With r²SCAN+rVV10 with HSE06 band edges, we obtain for the GaF₃(011̄2) (R3̄c)/AlN(112̄0) (P6₃mc) interface a valence offset (film less substrate) of -2.84 eV and a conduction offset (film less substrate) of -0.73 eV.
With r²SCAN+rVV10 with HSE06 band edges, we obtain for the Cu₂CdSnS₄(001) (I4̄2m)/Si(110) (Fd3̄m) interface, lattice match 2 a valence offset (film less substrate) of -0.0337 eV and a conduction offset (film less substrate) of -0.0794 eV.